{"formula": "Ge3 P3 Rb1", "sg": "Pmc2_1, no. 26", "xc": "r2SCAN+rVV10 shifted to the HSE06 gap", "computed energy difference ΔE (absorption onset minus band gap) [eV]": 0.51, "E_onset (direct absorption, α = 10/μm) [eV]": 2.84, "589 nm absorption coefficient due to k-conserving transitions [per μm]": 0.00, "photovoltaic efficiency limit of a 0.5 μm film from direct optical transitions [%]": 12.6}
{"formula": "tetragonal AgInSe2(110)/zinc-blende ZnTe(110) interface", "xc": "r2SCAN+rVV10", "work of separation (WoS) [J/m2]": 0.889, "minimum interfacial distance [Å]": 2.42, "interfacial dipole [eV]": 0.200}
{"formula": "Cu2 Pd9 Sb1", "sg": "P4/mmm, no. 123", "xc": "DFT-r2SCAN", "N(E_F) with SOC [per eV per atom]": 0.77}
{"formula": "Co2 Ga8 Pr1", "sg": "Pbam, no. 55", "xc": "DFT-r2SCAN", "N(E_F) [per eV per atom]": 0.31}
{"formula": "Al1 Ge1 La1 Y1", "sg": "Amm2, no. 38", "xc": "DFT-r2SCAN", "abs(C_Q) for Ge [MHz]": 13.7, "highest NQR transition frequency for Ge [MHz]": 2.17}
{"formula": "Ca2 O8 Sn1 Ti2", "sg": "C2/m, no. 12", "case": "-3% uniaxial strain along [001]", "xc": "DFT (LDA)", "remark": "doubtful", "electron effective mass [m_0]": 2.33}
{"formula": "UTiNb2O10", "sg": "Fddd", "xc": "DFT-r2SCAN", "rms vibrational amplitude of U in the a direction at 298 K [Å]": 0.078, "rms vibrational amplitude of U in the b direction at 298 K [Å]": 0.071, "r.m.s. amplitude of thermal vibration of U along the c-axis at T = 298 K [Å]": 0.103, "rms vibrational amplitude of Ti in the a direction at 298 K [Å]": 0.070, "rms vibrational amplitude of Ti in the b direction at 298 K [Å]": 0.067, "r.m.s. amplitude of thermal vibration of Ti along the c-axis at T = 298 K [Å]": 0.097}
{"formula": "P1 V1", "sg": "P-6m2, no. 187", "xc": "r2SCAN+rVV10", "mass per unit volume [g/cm3]": 5.17, "atomization energy per atom [eV per atom]": 5.12, "DOS at E_F [per eV per atom]": 0.274, "experimental value": "P1 V1 (hexagonal, P63/mmc): density = 4.7 g/cm³"}
{"formula": "Ti2GaN", "sg": "R-3m", "case": "at 10 GPa", "xc": "PET-OMAD-S (machine-learned potential)", "lowest zone-center optical phonon frequency (negative if imaginary) [cm^-1]": 150.6}
{"formula": "Fe4 Pd1 Pt3", "sg": "P4mm, no. 99", "xc": "DFT-PBEsol", "mass per unit volume [g/cm3]": 14.23, "average nearest-neighbour interatomic distance [Å]": 2.609, "unit cell dimension a [Å]": 2.689, "c-axis length [Å]": 14.77, "mean Fe-site bond distance (CN = 12) [Å]": 2.641}
{"formula": "P1 Ru1 S1", "sg": "P2_1/c, no. 14", "xc": "r2SCAN with spin–orbit coupling", "hole-band spin splitting [meV]": 0.00, "spin-splitting parameter α of the valence band [eV Å]": 0.00, "spin splitting of the conduction band [meV]": 0.00, "spin-splitting parameter α of the conduction band [eV Å]": 0.00}
{"formula": "In8 Mg3 Sr3", "sg": "Immm, no. 71", "xc": "DFT-r2SCAN", "(1/ρ)(dρ/dT) at 300 K [% per K]": 0.35, "specific electrical resistance at 77 K [μΩ cm]": 6.9, "8 nm wire resistivity at 300 K along the best of three axes [μΩ cm]": 50, "current-weighted average electron MFP ⟨ℓ⟩ at 300 K [nm]": 8.2, "τ_Drude (300 K) [fs]": 11, "Wiedemann–Franz electronic thermal conductivity at 300 K [W/mK]": 22}
{"formula": "Au2 Nb1 Ta2", "sg": "I4/mmm, no. 139", "xc": "DFT-r2SCAN", "E_f [eV per atom]": -0.18}
{"formula": "H14SiC4N2F6", "sg": "P-1", "xc": "r2SCAN with spin–orbit coupling", "hole-band spin splitting [meV]": 0.00, "spin-splitting parameter α of the valence band [eV Å]": 0.00, "spin splitting of the conduction band [meV]": 0.00, "spin-splitting parameter α of the conduction band [eV Å]": 0.00}
{"formula": "UTa2OS6Cl6", "sg": "P-1", "xc": "r2SCAN+rVV10", "minimum tantalum–oxygen bond distance d_min [Å]": 1.99, "nearest-neighbour S–S distance [Å]": 2.07, "minimum tantalum–chlorine bond distance d_min [Å]": 2.30, "minimum uranium–oxygen bond distance d_min [Å]": 2.30, "minimum uranium–chlorine bond distance d_min [Å]": 2.74}
{"formula": "rhombohedral RbLuSe2(10-14) grown on rhombohedral RbHoSe2(10-14)", "xc": "r2SCAN+rVV10 with HSE06 band edges", "remark": "4f levels left out", "VBO (RbLuSe2 − RbHoSe2) [eV]": 0.0267, "CBO (RbLuSe2 − RbHoSe2) [eV]": 0.117}